## gold(III) phosphate (AuPO4) in No. 15, conduction electrons
HSE06 with spin–orbit coupling results
maximum power factor divided by relaxation time at 300 K: 9.0 ×10¹⁰ W/(m K² s)
maximum power factor divided by relaxation time at 600 K: 16 ×10¹⁰ W/(m K² s)
maximum power factor divided by relaxation time at 900 K: 18 ×10¹⁰ W/(m K² s)

## weberite-type calcium pyroantimonate, hole carriers
r²SCAN with spin–orbit coupling results
maximum power factor divided by relaxation time at 300 K: 14 ×10¹⁰ W/(m K² s)
maximum power factor divided by relaxation time at 600 K: 23 ×10¹⁰ W/(m K² s)
maximum power factor divided by relaxation time at 900 K: 26 ×10¹⁰ W/(m K² s)

## Sc4O4Se3 in Amm2, electrons
HSE06 with spin–orbit coupling results
maximum power factor divided by relaxation time at 600 K: 54 ×10¹⁰ W/(m K² s)
maximum power factor divided by relaxation time at 900 K: 77 ×10¹⁰ W/(m K² s)

## YAsS in No. 62, hole carriers
r²SCAN with spin–orbit coupling results
remark: The undoped crystal's own electrons and holes change the coefficient by 10 μV/K or more up to 10¹⁹ per cm³ at 300 K, up to 10¹⁹ at 600 K and up to 10²⁰ at 900 K, and the second set's often at heavier doping and lower temperature too. Those values, of which some even have their sign reversed, hang on the gap, and on giving electrons and holes the same relaxation time. r2SCAN usually makes a gap too narrow
max. power factor/τ (Seebeck magnitude ≥ 100 μV/K, T = 900 K): 84 ×10¹⁰ W/(m K² s)

## PdAs2F12 in No. 2, conduction electrons
r²SCAN with spin–orbit coupling results
remark: The undoped crystal's own electrons and holes change the coefficient by 10 μV/K or more up to 10¹⁸ per cm³ at 600 K and up to 10¹⁹ at 900 K, and the second set's often at heavier doping and lower temperature too. Those values hang on the gap, and on giving electrons and holes the same relaxation time. r2SCAN usually makes a gap too narrow. HSE06 gives these bands a gap of 2.97 eV; The electrons are so heavy that they may hop rather than move in bands, which the calculation assumes
maximum power factor divided by relaxation time at 300 K: 10 ×10¹⁰ W/(m K² s)
maximum power factor divided by relaxation time at 600 K: 12 ×10¹⁰ W/(m K² s)
maximum power factor divided by relaxation time at 900 K: 11 ×10¹⁰ W/(m K² s)

## 2H-NbLiS2, hole carriers
r²SCAN with spin–orbit coupling results
remark: The undoped crystal's own electrons and holes change the coefficient by 10 μV/K or more up to 10¹⁸ per cm³ at 900 K, and the second set's often at heavier doping and lower temperature too. Those values hang on the gap, and on giving electrons and holes the same relaxation time. r2SCAN usually makes a gap too narrow. HSE06 gives these bands a gap of 1.14 eV
max. power factor/τ (Seebeck magnitude ≥ 100 μV/K, T = 300 K): 2.9 ×10¹⁰ W/(m K² s)
max. power factor/τ (Seebeck magnitude ≥ 100 μV/K, T = 600 K): 9.2 ×10¹⁰ W/(m K² s)

## Ca5SrS6 in No. 12, hole carriers
HSE06 with spin–orbit coupling results
max. power factor/τ (Seebeck magnitude ≥ 100 μV/K, T = 300 K): 8.1 ×10¹⁰ W/(m K² s)

## CdHg2S3 in No. 9, hole carriers
r²SCAN with spin–orbit coupling results
remark: The undoped crystal's own electrons and holes change the coefficient by 10 μV/K or more up to 10¹⁹ per cm³ at 600 K and up to 10¹⁹ at 900 K, and the second set's often at heavier doping and lower temperature too. Those values, of which some even have their sign reversed, hang on the gap, and on giving electrons and holes the same relaxation time. r2SCAN usually makes a gap too narrow. HSE06 gives these bands a gap of 0.94 eV
maximum power factor divided by relaxation time at 300 K: 14 ×10¹⁰ W/(m K² s)
maximum power factor divided by relaxation time at 600 K: 38 ×10¹⁰ W/(m K² s)
maximum power factor divided by relaxation time at 900 K: 61 ×10¹⁰ W/(m K² s)

## sodium orthosilicate (Na4SiO4) in No. 2, hole carriers
r²SCAN with spin–orbit coupling results
remark: The holes are so heavy that they may hop rather than move in bands, which the calculation assumes
maximum power factor divided by relaxation time at 300 K: 5.5 ×10¹⁰ W/(m K² s)
maximum power factor divided by relaxation time at 600 K: 6.9 ×10¹⁰ W/(m K² s)
maximum power factor divided by relaxation time at 900 K: 6.8 ×10¹⁰ W/(m K² s)

## ZnAgPS4 in No. 82, hole carriers
HSE06 with spin–orbit coupling results
max. power factor/τ (Seebeck magnitude ≥ 100 μV/K, T = 300 K): 12 ×10¹⁰ W/(m K² s)

## MgCu2SiSe4 in No. 121, hole carriers
r²SCAN with spin–orbit coupling results
maximum power factor divided by relaxation time at 300 K: 15 ×10¹⁰ W/(m K² s)
maximum power factor divided by relaxation time at 600 K: 48 ×10¹⁰ W/(m K² s)
maximum power factor divided by relaxation time at 900 K: 72 ×10¹⁰ W/(m K² s)

## B20 cobalt monosilicide in No. 198, conduction electrons
r²SCAN with spin–orbit coupling results
remark: The undoped crystal's own electrons and holes change the coefficient by 10 μV/K or more up to 10²⁰ per cm³ at 300 K, up to 10²¹ at 600 K and up to 10²¹ at 900 K, and the second set's often at heavier doping and lower temperature too. Those values, of which some even have their sign reversed, hang on the overlap, and on giving electrons and holes the same relaxation time. HSE06 gives these bands no gap
maximum power factor divided by relaxation time at 300 K: 5.8 ×10¹⁰ W/(m K² s)
maximum power factor divided by relaxation time at 600 K: 15 ×10¹⁰ W/(m K² s)
maximum power factor divided by relaxation time at 900 K: 22 ×10¹⁰ W/(m K² s)

## hydrogen trititanate (Ti3O5(OH)2) in No. 12, conduction electrons
HSE06 with spin–orbit coupling results
maximum power factor divided by relaxation time at 300 K: 9.9 ×10¹⁰ W/(m K² s)
maximum power factor divided by relaxation time at 600 K: 16 ×10¹⁰ W/(m K² s)
maximum power factor divided by relaxation time at 900 K: 19 ×10¹⁰ W/(m K² s)

## Ba3Si4P6 in P21/m, holes
HSE06 with spin–orbit coupling results
max. power factor/τ (Seebeck magnitude ≥ 100 μV/K, T = 300 K): 3.3 ×10¹⁰ W/(m K² s)

## AsPO5 in No. 15, hole carriers
HSE06 with spin–orbit coupling results
maximum power factor divided by relaxation time at 300 K: 15 ×10¹⁰ W/(m K² s)
maximum power factor divided by relaxation time at 600 K: 26 ×10¹⁰ W/(m K² s)
maximum power factor divided by relaxation time at 900 K: 29 ×10¹⁰ W/(m K² s)

## SrCu2F8 in I422, holes
r²SCAN with spin–orbit coupling results
remark: The holes are so heavy that they may hop rather than move in bands, which the calculation assumes
maximum power factor divided by relaxation time at 300 K: 9.2 ×10¹⁰ W/(m K² s)
maximum power factor divided by relaxation time at 600 K: 8.5 ×10¹⁰ W/(m K² s)
maximum power factor divided by relaxation time at 900 K: 6.6 ×10¹⁰ W/(m K² s)